Simulation summary

Task: estimate the GFN1-xTB (tight binding) result for Sn2Ge7Si3 (P3m1) (+4.5% shear strain between [1-100] and [11-20]) (remark: without LO-TO splitting).
Answer: ω_max(Γ) 426 cm^-1